Calculated properties

Task: estimate the r2SCAN result for RhZr2 (I4/mcm) (remark: without LO-TO splitting).
Answer: highest Γ-point phonon frequency 202 cm⁻¹

Q: What does r2SCAN give for a freestanding sheet of Pt₃SnS₈ (#10) (2 layers)?
A: The surface electron affinity (EA) is 4.81 eV.

Task: estimate the PBEsol result for Ni₂Pt₃Fe₂ (#8) (-3% biaxial strain in the (010) plane).
Answer: mean atomic volume 12.5 A^3/atom

Q: What does HISS give for GaFe₂Mn (#71)?
A: The near-Fermi-level density of states (DOS, window half-width ≈ 0.2 eV) is 0.247 states/eV per atom, the spin polarization near the Fermi level is -8.26 % and the largest single-site spin moment (m_max) is 3.736 μB.

Q: What does r2SCAN give for double perovskite IrCoLa₂O₆?
A: The unsigned on-site spin magnetic moment (Co, w/ SOC) is 2.59 μB.

Q: What does RPBE give for the (114) surface of RhCu12Ga3 (P4/mmm)?
A: The RPBE ΔE_ads(*H) is -0.40 eV, the adsorption energy of CH₃ calculated with the RPBE functional is 1.07 eV and the DFT-RPBE adsorption energy of atomic hydrogen minus that of CH₃ is -1.46 eV.

Task: estimate the r2SCAN result for Pd₉Ca₃GeB₂ (#164).
Answer: D(EF) 0.35 per eV per atom

Task: estimate the r²SCAN with spin–orbit coupling result for hole carriers in CuCaTeF (#129).
Answer: thermopower at 600 K for a doping level of 1e+18 cm⁻³ 618 μV/K, thermopower at 600 K for a doping level of 1e+19 cm⁻³ 421 μV/K, thermopower at 600 K for a doping level of 1e+20 cm⁻³ 237 μV/K and thermopower at 600 K for a doping level of 1e+21 cm⁻³ 106 μV/K

Q: What does r2SCAN give for MoWV (#107)?
A: The electrical resistivity along the a axis at room temperature is 3.9 μΩ-cm and the electrical resistivity along the c axis at room temperature is 4.3 μΩ-cm.

Task: estimate the r2SCAN result for Zn₂As₂O₇ (#15).
Answer: average on-site force constant of Zn 158 N/m, average on-site force constant of As 769 N/m and average on-site force constant of O 278 N/m

Q: What does MS-B86bl give for InGa₃PBi₃ (#156) (remark: doubtful: it includes the strain energy of another functional's geometry)?
A: The ΔHf is 0.06 eV per atom.

Q: What does r2SCAN give for La₂GeWO₈ (#82)?
A: The static dielectric constant ε0 is 16.8.